DFT results

r²SCAN+rVV10 run on In4SnBi2Te (Cm) finished: net moment = 0.00 μB/formula unit
r²SCAN+rVV10 run on tetragonal SrScBi (I4/mmm) (remark: the magnetic order is undecided) finished: net moment = 0.83 μB/formula unit
r²SCAN+rVV10 run on tetragonal K2TlPb (I-42m) finished: net moment = 0.00 μB/formula unit
r²SCAN+rVV10 run on hexagonal KSnBi (P6_3mc) finished: net moment = 0.00 μB/formula unit
r²SCAN+rVV10 run on orthorhombic VI3 (Fddd) finished: net moment = 2.0 μB/formula unit
PBEsol run on Co3NiSn2 (Amm2) (remark: another spin order may be lower) finished: net moment = 2.46 μB/formula unit
r2SCAN run on CsMn2TeF3 (I-4m2) finished: net moment = 0.00 μB/formula unit
rev-vdW-DF2 run on monoclinic Fe2NiSe3 (P2_1/m) (remark: doubtful) finished: net moment = 0.45 μB/formula unit